crystal & symmetry & functional & volume of the unit cell (16 atoms) [Å³] \\
\hline
Cu2CdSiS4 & #121 & LDA & 289.0 \\